RbNi2In9 (space group P6/mmm); r2SCAN+rVV10; unit cell volume 284.6 Å³; number of atoms in the cell 12
MgZn5S4Te2 (space group Cm); HSE06; unit cell volume 558.6 Å³; number of atoms in the cell 24
CrB-type YSi (space group Cmcm); r2SCAN+D3; unit cell volume 171.2 Å³; number of atoms in the cell 8
Na$_{2}$HgMnCl$_{6}$ (space group R3, no. 146); LDA; unit cell volume (hexagonal axes) 665.7 Å³; number of atoms in the cell 30; volume per atom 22.19 Å³
TiTaNb (space group I4mm, no. 107); HSE06; unit cell volume (Z = 2) 106.3 Å³; volume per atom 17.72 Å³
MgZn$_{2}$O$_{3}$ (space group P$\bar{3}$m1, no. 164); optB86b-vdW; unit cell volume (Z = 1) 58.54 Å³
PbCdSe2 (space group P3m1); PBEsol; unit cell volume 391.6 Å³; number of formula units Z 3
SnCdO$_{2}$ (space group P2$_{1}$/m, no. 11); PBE+D3(BJ); unit cell volume 137.0 Å³; number of atoms in the cell 8
CoPt$_{7}$ (space group Fm$\bar{3}$m, no. 225); HSE06 (remark: doubtful); unit cell volume (32 atoms) 477.6 Å³
HfBr$_{3}$ (space group P6$_{3}$/mcm, no. 193); r2SCAN+rVV10; unit cell volume 238.8 Å³; number of formula units Z 2
K$_{4}$Ge(P$_{2}$S$_{6}$)$_{2}$ (space group C2/c, no. 15); LDA; unit cell volume (Z = 4) 1957 Å³
BaSrScSbO$_{6}$ (space group Cm, no. 8); MACE-MPA-0+D3(BJ) (machine-learned potential); unit cell volume 272.5 Å³; number of formula units Z 2; volume per atom 13.62 Å³